Simulation summary

ZrY3O6 [No. 148], (0001) facet / band alignment in G0W0 (on r2SCAN's bands) (remark: about 0.4 eV less on a face of like energy; the crystal distorts in a learned potential) / E_vac − E_VBM at the G0W0 level 3.78 eV / surface one-shot GW electron affinity at the most stable facet 2.87 eV
DyKS2 [No. 166], (10-14) facet / band alignment in G0W0 (on r2SCAN's bands) (remark: 4f levels left out) / E_vac − E_VBM at the G0W0 level 6.16 eV / surface one-shot GW electron affinity at the most stable facet 2.12 eV